Crystal & Space group & Functional & Result \\
\hline
La$_{21}$V$_{8}$C$_{12}$Bi$_{7}$ & Fm-3m, cubic & r2SCAN & E$_{hull}$ 0.0 meV/atom; cohesive energy per atom 5.46 eV per atom; DOS at E$_{F}$ 0.30 per eV per atom; band value of the electronic specific heat coefficient 33.6 mJ/(mol K²); crystal density 6.90 g cm⁻³; E$_{form}$ (SOC) -0.722 eV per atom \\
Ga$_{4}$CaBa & Imm2, orthorhombic & r2SCAN & E$_{hull}$ 56 meV/atom; cohesive energy per atom 3.11 eV per atom; DOS at E$_{F}$ 0.16 per eV per atom; band value of the electronic specific heat coefficient 2.28 mJ/(mol K²); crystal density 5.34 g cm⁻³ \\